Calculated properties

## InGaP (In content 68.75%)/InAlAs (In content 25%), strained to GaAs (001)
HSE06+SOC results
electron barrier from the first layer into the second: 0.226 eV
hole barrier from the first layer into the second: -0.106 eV
calculated first layer's gap: 1.670 eV
calculated second layer's gap: 1.791 eV

## CaAgGa2 in Cmcm
r2SCAN results
elastic constant (C44): 44.4 GPa
elastic constant (C55): 50.1 GPa
elastic constant (C66): 29.5 GPa